Computed values

compound & symmetry & theory & result \\
\hline
BaSrPuO6 & P312 & r²SCAN & EFG tensor eigenvalue V_zz for Ba 2.15 ×10²¹ V/m²; η_Q(Ba) 0.00; magnitude of e²qQ/h at the Ba site 12.3 MHz; highest pure quadrupole resonance frequency of barium 6.14 MHz; EFG tensor eigenvalue V_zz for Sr 8.86 ×10²¹ V/m²; η_Q(Sr) 0.00 \\
Ba2FeS3 & Pnma & r²SCAN+rVV10 & EFG tensor eigenvalue V_zz for Fe -13.4 ×10²¹ V/m²; η_Q(Fe) 0.18 \\
YAgO & P4/nmm & r²SCAN & EFG tensor eigenvalue V_zz for Ag 8.41 ×10²¹ V/m²; η_Q(Ag) 0.00; EFG tensor eigenvalue V_zz for Y 2.95 ×10²¹ V/m²; η_Q(Y) 0.00; EFG tensor eigenvalue V_zz for O 1.18 ×10²¹ V/m²; η_Q(O) 0.00 \\
WAlGe & Fdd2 & r²SCAN & EFG tensor eigenvalue V_zz for Ge -6.66 ×10²¹ V/m²; η_Q(Ge) 0.37; magnitude of e²qQ/h at the Ge site 31.6 MHz; highest pure quadrupole resonance frequency of germanium 5.20 MHz \\
Ba3NiSb2O9 & P-3m1 & r²SCAN+U & EFG tensor eigenvalue V_zz for Ni 0.137 ×10²¹ V/m²; η_Q(Ni) 0.17; magnitude of e²qQ/h at the Ni site 0.538 MHz; highest pure quadrupole resonance frequency of nickel 0.270 MHz; EFG tensor eigenvalue V_zz for Sb 4.66 ×10²¹ V/m²; η_Q(Sb) 0.04 \\
Hf4NS5 & C2/m & r²SCAN & EFG tensor eigenvalue V_zz for N -1.08 ×10²¹ V/m²; η_Q(N) 0.45; magnitude of e²qQ/h at the N site 0.533 MHz; highest pure quadrupole resonance frequency of nitrogen 0.459 MHz \\
LaHfSbO6 & P-31c & r²SCAN & EFG tensor eigenvalue V_zz for O 7.04 ×10²¹ V/m²; η_Q(O) 0.24; magnitude of e²qQ/h at the O site 4.36 MHz; highest pure quadrupole resonance frequency of oxygen 1.29 MHz \\
Ag2ZrI8 & C2/m & r²SCAN+rVV10 & EFG tensor eigenvalue V_zz for Ag 11.5 ×10²¹ V/m²; η_Q(Ag) 0.13; EFG tensor eigenvalue V_zz for Zr -3.87 ×10²¹ V/m²; η_Q(Zr) 0.57; magnitude of e²qQ/h at the Zr site 16.5 MHz; highest pure quadrupole resonance frequency of zirconium 4.67 MHz \\
NaCdSb & Pnma & r²SCAN+rVV10 & EFG tensor eigenvalue V_zz for Na 0.12 ×10²¹ V/m²; η_Q(Na) 0.21; magnitude of e²qQ/h at the Na site 0.302 MHz; highest pure quadrupole resonance frequency of sodium 0.152 MHz; EFG tensor eigenvalue V_zz for Cd -2.35 ×10²¹ V/m²; η_Q(Cd) 0.87 \\
Zr6PdP2 & P-62m & r²SCAN & EFG tensor eigenvalue V_zz for P 0.27 ×10²¹ V/m²; η_Q(P) 0.00 \\
Li3Pt2Ge2 & R-3m & r²SCAN & EFG tensor eigenvalue V_zz for Ge 8.50 ×10²¹ V/m²; η_Q(Ge) 0.00; magnitude of e²qQ/h at the Ge site 40.3 MHz; highest pure quadrupole resonance frequency of germanium 6.72 MHz \\
Nb2VMo2 & R-3m & r²SCAN & EFG tensor eigenvalue V_zz for Nb -2.48 ×10²¹ V/m²; η_Q(Nb) 0.00; magnitude of e²qQ/h at the Nb site 19.2 MHz; highest pure quadrupole resonance frequency of niobium 3.20 MHz; EFG tensor eigenvalue V_zz for V 0.87 ×10²¹ V/m²; η_Q(V) 0.00 \\
Tl2CuBrCl3 & Cmmm & r²SCAN+U+rVV10 & EFG tensor eigenvalue V_zz for Tl 8.91 ×10²¹ V/m²; η_Q(Tl) 0.20; EFG tensor eigenvalue V_zz for Cu -13.7 ×10²¹ V/m²; η_Q(Cu) 0.81; magnitude of e²qQ/h at the Cu site 73.0 MHz; highest pure quadrupole resonance frequency of copper 40.3 MHz \\
skutterudite SrRu4Sb12 & - & r²SCAN & EFG tensor eigenvalue V_zz for Sr 0.00 ×10²¹ V/m²; EFG tensor eigenvalue V_zz for Ru 5.48 ×10²¹ V/m²; η_Q(Ru) 0.00; magnitude of e²qQ/h at the Ru site 60.9 MHz; highest pure quadrupole resonance frequency of ruthenium 18.3 MHz; EFG tensor eigenvalue V_zz for Sb -18.2 ×10²¹ V/m² \\
Cu5Au4Ga & P-1 & r²SCAN & EFG tensor eigenvalue V_zz for Ga 3.69 ×10²¹ V/m²; η_Q(Ga) 0.59; magnitude of e²qQ/h at the Ga site 15.3 MHz; highest pure quadrupole resonance frequency of gallium 8.07 MHz \\
KAgMgCl6 & C2 & r²SCAN+rVV10 & EFG tensor eigenvalue V_zz for K -0.95 ×10²¹ V/m²; η_Q(K) 0.81; magnitude of e²qQ/h at the K site 1.39 MHz; highest pure quadrupole resonance frequency of potassium 0.768 MHz; EFG tensor eigenvalue V_zz for Ag -16.3 ×10²¹ V/m²; η_Q(Ag) 0.00 \\
Sr2MnMoO6 & I4/m & r²SCAN+U & EFG tensor eigenvalue V_zz for Sr -6.14 ×10²¹ V/m²; η_Q(Sr) 0.00; magnitude of e²qQ/h at the Sr site 45.3 MHz; highest pure quadrupole resonance frequency of strontium 7.54 MHz; EFG tensor eigenvalue V_zz for Mn 0.32 ×10²¹ V/m²; η_Q(Mn) 0.12 \\
La2InSn & Imma & r²SCAN & EFG tensor eigenvalue V_zz for La 5.61 ×10²¹ V/m²; η_Q(La) 0.68; magnitude of e²qQ/h at the La site 28.0 MHz; highest pure quadrupole resonance frequency of lanthanum 5.69 MHz; EFG tensor eigenvalue V_zz for In -14.7 ×10²¹ V/m²; η_Q(In) 0.72 \\
BaYB12 & Fm-3m & r²SCAN & EFG tensor eigenvalue V_zz for Ba 0.00 ×10²¹ V/m²; EFG tensor eigenvalue V_zz for Y 0.00 ×10²¹ V/m²; EFG tensor eigenvalue V_zz for B -1.08 ×10²¹ V/m²; η_Q(B) 0.18; magnitude of e²qQ/h at the B site 1.06 MHz; highest pure quadrupole resonance frequency of boron 0.533 MHz \\
Ca3ScRhO6 & R-3c & r²SCAN & EFG tensor eigenvalue V_zz for Ca -1.24 ×10²¹ V/m²; η_Q(Ca) 0.83; magnitude of e²qQ/h at the Ca site 1.23 MHz; highest pure quadrupole resonance frequency of calcium 0.243 MHz; EFG tensor eigenvalue V_zz for Sc -5.28 ×10²¹ V/m²; η_Q(Sc) 0.00 \\
TlPbHgCl5 & C2/c & r²SCAN+rVV10 & EFG tensor eigenvalue V_zz for Tl 12.6 ×10²¹ V/m²; EFG tensor eigenvalue V_zz for Pb -16.1 ×10²¹ V/m²; η_Q(Pb) 0.05 \\
ZrMoN2 & Pnma & r²SCAN & EFG tensor eigenvalue V_zz for Zr 3.41 ×10²¹ V/m²; η_Q(Zr) 0.59; magnitude of e²qQ/h at the Zr site 14.5 MHz; highest pure quadrupole resonance frequency of zirconium 4.11 MHz; EFG tensor eigenvalue V_zz for Mo 1.86 ×10²¹ V/m²; η_Q(Mo) 1 \\
C26H26Br2CuN6O2S2 & P-1 & r²SCAN+rVV10 & EFG tensor eigenvalue V_zz for Cu -12.9 ×10²¹ V/m²; η_Q(Cu) 0.24; magnitude of e²qQ/h at the Cu site 68.6 MHz; highest pure quadrupole resonance frequency of copper 34.6 MHz; EFG tensor eigenvalue V_zz for O 11.3 ×10²¹ V/m²; η_Q(O) 0.83 \\
Au3Ga2Al & Pmmn & r²SCAN & EFG tensor eigenvalue V_zz for Ga -8.60 ×10²¹ V/m²; η_Q(Ga) 0.05; magnitude of e²qQ/h at the Ga site 35.6 MHz; highest pure quadrupole resonance frequency of gallium 17.8 MHz; EFG tensor eigenvalue V_zz for Al -3.04 ×10²¹ V/m²; η_Q(Al) 0.04 \\